Simulation summary

- BaZnSi (10-12) (P63/mmc, #194), outermost layer ZnSi, subsurface 2 Ba: DFT (r2SCAN) work function 2.9 eV